First-principles data

crystal, symmetry, case, method, result
Nb2VS4, "Pmmn, No. 59", -, r²SCAN+rVV10, largest atom-resolved magnetic moment 1.97 μ_B; magnetization 0.00 T; abs((N_↑ − N_↓)/(N_↑ + N_↓)) at EF 0.00 %; energy of the lowest non-ferromagnetic order relative to the ferromagnetic state -75 meV per magnetic atom
ZrSSe on GaTe, -, -, r²SCAN+rVV10, interlayer binding energy 13.22 meV/Å^2; vertical distance between the layers 3.604 Å; interface dipole energy 0.179 eV
LaScNi2Sn2, "P-3m1, No. 164", -, DFT (r2SCAN), rigidity modulus 48.8 GPa; elastic modulus 124 GPa; lateral contraction ratio ν 0.28; crystal density 7.12 g/cm^3; K 90.5 GPa; universal elastic anisotropy index 0.36
magnesium boronitride, "P4/mmm, No. 123", -, hybrid DFT (HSE06), lowest q = 0 optical phonon frequency ν_opt (minus sign if imaginary) 151.4 cm⁻¹
Ag2H2F5, "C2/m, No. 12", -, DFT (r2SCAN), computed Eg (direct) 0.35 eV
Ag2CuPTe4, "I-4, No. 82", mobile electrons, HSE06 + spin-orbit coupling, "S (600 K, doping 1e+18 cm⁻³) -221 uV/K; S (600 K, doping 1e+19 cm⁻³) -331 uV/K; S (600 K, doping 1e+20 cm⁻³) -163 uV/K; S (600 K, doping 1e+21 cm⁻³) -67 uV/K"
B3N2As, "P3m1, No. 156", at 2 gigapascals, DFT (PBEsol), ρ0 × λ (∥ c) 24.92 10⁻¹⁶ Ω m²
V4CSe5, "C2/m, No. 12", -, DFT (r2SCAN), electronic density of states at the Fermi level N(EF) 0.25 per eV per atom